[PBEsol+SOC] Y3Au2 (P4/mbm): ωp (E ∥ a) = 1.3 eV, ωp (E ∥ c) = 2.1 eV
[DFT-r2SCAN] Sr4RhZn3 (Pmm2): plasma frequency = 3.2 eV, RMS Fermi speed = 0.45 ×10⁶ m/s, N_↑(EF) + N_↓(EF) = 0.55 per eV per atom, electron-phonon interaction constant λel-ph = 0.35, transport electron-phonon coupling constant = 0.36, phonon energy at which the cumulative transport electron-phonon coupling reaches half its total = 9.5 meV
[PBEsol+SOC] ordered Hf0.5Ti0.5N (P4/mmm): plasma frequency = 7.9 eV, RMS Fermi speed = 0.80 ×10⁶ m/s, N_↑(EF) + N_↓(EF) = 0.40 per eV per atom, electron-phonon interaction constant λel-ph = 0.85, transport electron-phonon coupling constant = 1.16, phonon energy at which the cumulative transport electron-phonon coupling reaches half its total = 22 meV
[DFT-r2SCAN] Li15Pd4 (I-43d): plasma frequency = 3.1 eV, RMS Fermi speed = 0.45 ×10⁶ m/s, logarithmic moment ωln of the Eliashberg function = 18 meV, Allen–Dynes root-mean-square phonon frequency ω2 = 28 meV, λ⟨ω²⟩ = 220 meV², median phonon energy weighted by α²F(ω)/ω = 22 meV
[DFT-r2SCAN] Y3PdAl3Si2 (P-62m): ωp (E ∥ a) = 3.3 eV, ωp (E ∥ c) = 2.7 eV
[PBEsol+SOC] LaOsGe3 (I4mm): ωp (E ∥ a) = 3.1 eV, ωp (E ∥ c) = 4.4 eV
[DFT-r2SCAN] Ca3Cu4Zn4 (I-43m): plasma frequency = 3.5 eV, RMS Fermi speed = 0.53 ×10⁶ m/s, N_↑(EF) + N_↓(EF) = 0.32 per eV per atom, electron-phonon interaction constant λel-ph = 0.24, transport electron-phonon coupling constant = 0.25, phonon energy at which the cumulative transport electron-phonon coupling reaches half its total = 13 meV
[DFT-r2SCAN] ordered ZrSb0.5P0.5 (P63/mmc): plasma frequency = 2.5 eV, RMS Fermi speed = 0.44 ×10⁶ m/s, N_↑(EF) + N_↓(EF) = 0.26 per eV per atom, electron-phonon interaction constant λel-ph = 0.15, transport electron-phonon coupling constant = 0.17, phonon energy at which the cumulative transport electron-phonon coupling reaches half its total = 21 meV
[DFT-r2SCAN] α-Rh2As: plasma frequency = 6.3 eV, RMS Fermi speed = 0.83 ×10⁶ m/s, logarithmic moment ωln of the Eliashberg function = 17 meV, Allen–Dynes root-mean-square phonon frequency ω2 = 20 meV, λ⟨ω²⟩ = 66 meV², median phonon energy weighted by α²F(ω)/ω = 16 meV
[DFT-r2SCAN] Ta3AlC2 (P63/mmc): plasma frequency = 1.7 eV, RMS Fermi speed = 0.48 ×10⁶ m/s, N_↑(EF) + N_↓(EF) = 0.06 per eV per atom, electron-phonon interaction constant λel-ph = 0.08, transport electron-phonon coupling constant = 0.07, phonon energy at which the cumulative transport electron-phonon coupling reaches half its total = 18 meV
[DFT-r2SCAN] TmZn12 (I4/mmm): ωp (E ∥ a) = 5.2 eV, ωp (E ∥ c) = 7.3 eV
[PBEsol+SOC] SrAu4Cd2 (I4/mmm): ωp (E ∥ a) = 5.0 eV, ωp (E ∥ c) = 4.5 eV